DFT results

NiPt (space group R3̄m) (biaxially strained by +1% in the (112̄0) plane) was studied in MEAM (force field), where its lowest optical phonon frequency at Γ (imaginary shown as negative) equals 131.9 cm-1.